Formula & Symmetry & Theory & Remark & Fermi-surface average of vF [10⁵ m/s] \\
\hline
La2NiPd & P4/mmm & r2SCAN & doubtful & 4.316 \\
CaCu2Sn & R-3m & LDA & doubtful & 7.952 \\